1. D019 Ti3Al(10-10)/tetragonal Ca4As2O(001) interface: r2SCAN+rVV10 with HSE06 band edges (remark: this method failed a lab check: a barrier's change between two metals on one substrate) n-type barrier height 0.17 eV, p-type barrier height 1.69 eV
2. amorphous SrTiO3, interstitial O: HSE06 (remark: this method failed its lab check; a learned potential made the glass) standard deviation of the (+1/0) charge transition level above the VBM across sites 0.31 eV, standard deviation of the (0/-1) charge transition level above the VBM across sites 0.29 eV, standard deviation of the (-1/-2) charge transition level above the VBM across sites 0.29 eV, standard deviation of the (0/-2) charge transition level above the VBM across sites 0.25 eV
3. Hf-Ni-Zn compound Hf3Ni12Zn (P4/mmm, No. 123): r²SCAN net spin moment μS from a spin-orbit calculation 1.18 μB per formula unit
4. WSSe/WS2 bilayer: r2SCAN+rVV10 with HSE06 band edges electron barrier from the bottom layer into the top layer 0.466 eV
5. O11Se2V2 (C2/c, No. 15): r²SCAN wavenumber of the most intense infrared band 677 cm⁻¹, IIR of the strongest band 5256 km/mol, total infrared absorption intensity 16675 km/mol, largest ωLO among the polar modes 1100 cm⁻¹
6. C11H9ClN2 (P-1): r2SCAN+rVV10 avg. Bader charge (C) 0.18 e, avg. Bader charge (H) 0.11 e, avg. Bader charge (N) -1.33 e, avg. Bader charge (Cl) -0.27 e
7. Y-Pd-Cu compound Y2PdCu (P21/m, No. 11): r²SCAN (remark: metallic, and in good metals electrons carry most of the heat) Pugh's ratio B/G 3.05, longitudinal elastic wave velocity (vl) 4.17 km/s, transverse speed of sound 1.99 km/s, average speed of sound 2.24 km/s, characteristic Debye temperature Θ 238 K, minimum lattice thermal conductivity 0.58 W/m·K
8. hexagonal LaGa2(10-11) on tetragonal ScPO4(100): r2SCAN+rVV10 (remark: this method failed a lab check: work of separation) work of separation 1.11 J m⁻²
9. SrCu(OH)4·H2O(100) slab (P2/c, No. 13), terminated by half a layer of O, with H and H beneath: r²SCAN calculated electronic band gap of the surface 1.93 eV
10. SrZn(SeO4)2 (R-3): r2SCAN shifted to the HSE06 gap no(589 nm) 1.84, n (E ∥ c, λ = 589 nm) 1.79
11. ZnIn2Se4 (zinc indium selenide) (I-4, No. 82): r2SCAN+rVV10 m*_DOS (electrons) 0.15 m0, effective conduction band density of states (300 K) 1.4e+18 cm^-3, spacing of the two lowest CBs 1.39 eV, effective mass (holes) 0.69 m0, hole DOS mass mdh 1.7 m0, effective DOS Nv (T = 300 K) 5.7e+19 cm^-3
12. Si2O3F2 (R-3m): r²SCAN incompressibility 49 GPa
13. BiGaS3 (bismuth gallium sulfide) (Ama2, No. 40): r2SCAN+rVV10 me*[100] 0.27 m0, effective mass of electrons along the crystallographic b axis 0.28 m0, electron effective mass along the c axis 0.88 m0
14. ordered Si0.5Sn0.5 (I-4, No. 82), -1.6% biaxial strain in the (001) plane: BEEF-vdW harmonic average of the effective mass of holes over crystal directions 0.081 m0, strain energy 4.521 meV per atom, half-trace of the in-plane stress tensor (compression negative) -1.653 GPa
15. Nb6Pt7 (R-3m): r²SCAN N(E) within ~0.4 eV of EF 0.829 states/eV per atom, Hill-averaged shear modulus GH 85.00 GPa, Young's modulus (Voigt–Reuss–Hill average) 228.7 GPa, elastic stiffness constant C11 439.9 GPa, elastic stiffness constant C12 173.1 GPa, elastic stiffness constant C13 138.8 GPa
16. Sn3O4 (tin oxide) (P42/mbc, No. 135), H in an interstitial position: r2SCAN with HSE06 band edges trap level Et − Ev (+1/-1) 1.65 eV, trap depth Ec − Et (+1/-1) 0.71 eV